First-principles data

When Mo8BS16Br3 in R32 is calculated with r²SCAN+rVV10, the unit cell volume (hexagonal axes) is 1696 Å³ and the number of formula units Z is 3.

When 1T-HfTe2 is calculated with r²SCAN+D3(BJ), the unit cell volume (3 atoms) is 92.12 Å³.